Calculations on Mn<sub>3</sub>TiTe<sub>4</sub> [No. 215] (double counting: fixed, bands: pbesol, kelvin: 600) with PBEsol+DMFT at 600 K with a fixed double counting, paramagnetic yield a paramagnet's gap by DMFT of 0.0 eV, a paramagnet's largest lasting local moment along one axis by DMFT of 4.31 μB and a largest instantaneous local moment along one axis by DMFT of 4.36 μB.
With PBEsol+DMFT at 600 K with a fixed double counting, paramagnetic, we obtain for MgTi5Ga3 [P63/mcm] a paramagnet's gap by DMFT of 0.0 eV, a mass enhancement by DMFT of 1.28, an electronic heat capacity coefficient γ by DMFT, per formula unit of 27.7 mJ/(mol K²), an instantaneous local moment by DMFT of 1.685 μB and a lasting local moment by DMFT of 0.30 μB.
Calculations on Co3Ni [Fm-3m] (double counting: fixed, bands: pbesol, kelvin: 600) with PBEsol+DMFT at 600 K with a fixed double counting, paramagnetic yield a paramagnet's gap by DMFT of 0.0 eV, a mass enhancement by DMFT of 3.64, an electronic heat capacity coefficient γ by DMFT, per formula unit of 182.7 mJ/(mol K²), a paramagnet's largest lasting local moment along one axis by DMFT of 1.24 μB and a largest instantaneous local moment along one axis by DMFT of 1.74 μB.
With PBEsol+DMFT at 600 K with U = 2 eV and J = 0.76 eV, paramagnetic, we obtain for pyrophanite (MnTiO3) [R-3] (u: 2.0, j: 0.76, double counting: following, bands: pbesol, kelvin: 600) a paramagnet's gap by DMFT of 2.08 eV, a paramagnet's largest lasting local moment along one axis by DMFT of 4.69 μB and a largest instantaneous local moment along one axis by DMFT of 4.72 μB.
Calculations on MnO<sub>3</sub> [No. 221] (double counting: fixed, bands: pbesol, kelvin: 600) with PBEsol+DMFT at 600 K with a fixed double counting, paramagnetic yield a paramagnet's gap by DMFT of 0.0 eV, a mass enhancement by DMFT of 1.17, an electronic heat capacity coefficient γ by DMFT, per formula unit of 11.3 mJ/(mol K²), a paramagnet's largest lasting local moment along one axis by DMFT of 0.38 μB and a largest instantaneous local moment along one axis by DMFT of 1.91 μB.
Calculations on Fe<sub>14</sub>GaSi [No. 123] with PBEsol+DMFT at 600 K with a fixed double counting, paramagnetic yield a paramagnet's gap by DMFT of 0.0 eV, a mass enhancement by DMFT of 3.88, an electronic heat capacity coefficient γ by DMFT, per formula unit of 353.6 mJ/(mol K²), a largest instantaneous local moment along one axis by DMFT of 2.39 μB and a paramagnet's largest lasting local moment along one axis by DMFT of 1.80 μB.
With r2SCAN+DMFT at 600 K with a fixed double counting, paramagnetic, we obtain for VPdAs [P-62m] (double counting: fixed, bands: r2scan, kelvin: 600) a paramagnet's gap by DMFT of 0.0 eV, a paramagnet's largest lasting local moment along one axis by DMFT of 1.90 μB and a largest instantaneous local moment along one axis by DMFT of 2.55 μB.
With PBEsol+DMFT at 600 K with a fixed double counting, paramagnetic, we obtain for TmNiP [P63/mmc] (remark: 4f levels left out; 4f moments left out) a paramagnet's gap by DMFT of 0.0 eV, a mass enhancement by DMFT of 1.09, an electronic heat capacity coefficient γ by DMFT, per formula unit of 3.2 mJ/(mol K²), a largest instantaneous local moment along one axis by DMFT of 0.98 μB and a paramagnet's largest lasting local moment along one axis by DMFT of 0.03 μB.